Calculated properties

F5 S1 V1 Zn1 in P-1 / r2SCAN+U / second-order elastic constant C45: 4.3 GPa / second-order elastic constant C46: -0.5 GPa / second-order elastic constant C56: -0.8 GPa
MnSc2HfS6 in R3 / r2SCAN / second-order elastic constant C15: 1.5 GPa